First-principles data

Q: What does r²SCAN+rVV10 shifted to the HSE06 gap give for rhombohedral RbK2InCl6 (space group No. 146)?
A: The long-wavelength index of refraction is 1.61, the high-frequency dielectric constant is 2.58, the n at 589 nm is 1.63, the zero-frequency electronic birefringence Δn(0) is 0.006, the double refraction for 589 nm light is 0.006 and the Abbe number Vd is 42.

Q: What does DFT (r2SCAN) give for the (210) surface of cubic Sr3NF3 (space group No. 221) (terminated by half a layer of SrF2 over Sr2NF, from the bulk band edges)?
A: The VBM depth below vacuum is 2.41 eV.

Q: What does r²SCAN with HSE06 band edges give for a vacant sulfur site (VS) in triclinic Lu5GaS9 (space group No. 2) (2i site, fractional coordinates 0.09, 0.98, 0.81, growth regime where this defect forms most readily) (remark: further charges may be stable)?
A: The defect formation energy ΔHD,q (q = +2, EF = EV) is -0.10 eV, the defect formation energy ΔHD,q (q = +1, EF = EV) is 1.68 eV and the defect formation energy ΔHD,q (q = 0, EF = EV) is 4.13 eV.

Q: What does DFT (r2SCAN) give for mercury replacing aluminum (HgAl) in orthorhombic LiAlSi2O6 (space group No. 21) (site fraction 1/4)?
A: The total magnetization of the cell is 1 μ_B and the largest on-site spin moment is 0.218 μ_B.